Simulation summary

Q: What does r2SCAN give for rhombohedral AlScN2 [R-3m, No. 166]?
A: The unit cell volume (hexagonal axes) is 118.2 Å³ and the number of formula units Z is 3.